1. Co1 Fe1 Ir4 (No. 36): r2SCAN E_above_hull 78 meV atom⁻¹, energy of cohesion 6.32 eV/atom, N(EF) 0.99 per eV per atom, band-structure Sommerfeld coefficient γ_band 13.92 mJ/(mol K²), crystal density 18.2 g/cm3, formation enthalpy with spin-orbit coupling -0.014 eV/atom
2. Al1 As1 Ga2 Te3 (No. 8): r2SCAN+rVV10 isochoric molar heat capacity at 50 K 65.8 J/(mol K), isochoric molar heat capacity at 100 K 115.5 J/(mol K), isochoric molar heat capacity at 200 K 153.3 J/(mol K), isochoric molar heat capacity at 298 K 164.5 J/(mol K), isochoric molar heat capacity at 600 K 172.2 J/(mol K), isochoric molar heat capacity at 1000 K 173.6 J/(mol K)
3. Ba1 Cu2 In1 (No. 166): r2SCAN E_above_hull 86 meV atom⁻¹, energy of cohesion 3.26 eV/atom, N(EF) 0.53 per eV per atom, band-structure Sommerfeld coefficient γ_band 4.96 mJ/(mol K²), crystal density 6.26 g/cm3
4. Bi1 Ni2 Y5 (No. 140): r2SCAN isochoric molar heat capacity at 50 K 96.0 J/(mol K), isochoric molar heat capacity at 100 K 160.8 J/(mol K), isochoric molar heat capacity at 200 K 188.8 J/(mol K), isochoric molar heat capacity at 298 K 194.4 J/(mol K), isochoric molar heat capacity at 600 K 198.4 J/(mol K), isochoric molar heat capacity at 1000 K 199.2 J/(mol K)
5. Mg1 Ni2 Sc1 (No. 225): r2SCAN E_above_hull 65 meV atom⁻¹, energy of cohesion 4.06 eV/atom, N(EF) 0.71 per eV per atom, band-structure Sommerfeld coefficient γ_band 6.68 mJ/(mol K²), crystal density 5.29 g/cm3
6. Ti10GeBi6 (P-31m): r2SCAN E_above_hull 69 meV atom⁻¹, energy of cohesion 4.05 eV/atom, N(EF) 0.65 per eV per atom, band-structure Sommerfeld coefficient γ_band 26.2 mJ/(mol K²), crystal density 8.97 g/cm3, formation enthalpy with spin-orbit coupling -0.226 eV/atom
7. Ge1 Si1 Ta2 Y2 (No. 99): r2SCAN E_above_hull 45 meV atom⁻¹, energy of cohesion 6.14 eV/atom, N(EF) 0.31 per eV per atom, band-structure Sommerfeld coefficient γ_band 4.38 mJ/(mol K²), crystal density 8.48 g/cm3, formation enthalpy with spin-orbit coupling -0.689 eV/atom
8. rock-salt TiN (Fm-3m): PET-OMAD-S (machine-learned potential) average linear CTE at 300 K 5.561 ppm/K, mode-averaged Grüneisen parameter at T = 300 K 1.445, molar heat capacity at constant pressure and 300 K 36.74 J/(mol K), S(298.15 K) 30.28 J/(mol K); vs experiment: linear thermal expansion coefficient = 9.4 10⁻⁶/K (B1-NaCl), heat capacity = 37.1 J/(mol K) (B1, 298.15 K), standard entropy = 30.3 J/(mol K) (from free-energy function at 298.15 K)
9. Ni2 Rh7 (No. 162): PBEsol+DMFT at 600 K with a fixed double counting relative DMFT spectral weight of the magnetic ions at the poorer gap edge (taken as 0 for no gap or a gap set by a wide band) 0.00 %, electronic heat capacity coefficient by DMFT 50.49 mJ/(mol K²)
10. Al2 Au3 Ca2 (No. 63): r2SCAN E_above_hull 0.0 meV atom⁻¹, energy of cohesion 3.84 eV/atom, N(EF) 0.36 per eV per atom, band-structure Sommerfeld coefficient γ_band 5.95 mJ/(mol K²), crystal density 8.06 g/cm3, formation enthalpy with spin-orbit coupling -0.775 eV/atom
11. Al2 Sr1 Te4 (No. 97): r2SCAN lowest ω_opt(Γ) (< 0 if imaginary) 40.55 cm-1, average linear CTE at 300 K 16.41 ppm/K, CTE perpendicular to c at 300 K 20.09 ppm/K, linear thermal expansion coefficient parallel to the c axis at 300 K 9.040 ppm/K, mode-averaged Grüneisen parameter at T = 300 K 1.103, molar heat capacity at constant pressure and 300 K 167.37 J/(mol K)
12. Se4 V2 Zn1 (No. 12): PBEsol+DMFT Sommerfeld coefficient 25.361 mJ/(mol K²)